Simulation summary

Within PBE0@PBE, rhombohedral SiC in R-3m, no. 166 is found to have a calculated direct gap E_g,dir of 3.295 eV. Experiment gives SiC (3C, F-43m) a smallest direct gap of 6.0 eV (298 K).
trigonal AlBPSb in P3m1, no. 156 was studied in HSE06@PBE, where its calculated direct gap E_g,dir equals 1.864 eV.
Within DFT (PBEsol), rhombohedral ordered In0.4Ga0.6P in R3m, no. 160 is found to have a calculated direct gap E_g,dir of 0.776 eV. As measured, In0.4Ga0.6P (alloy, F-43m) has an optical gap of 1.85 eV (continuous film 3-3.5 nm thick on GaP(111), made by In ion implantation and annealing, optical absorption edge extrapolation).
zinc blende CdSe (3 GPa) was studied in GW (G0W0@PBEsol), where its calculated direct gap E_g,dir equals 1.339 eV. As measured, CdSe (zincblende, F-43m) at ambient pressure has a band gap of 1.7 eV (300 K).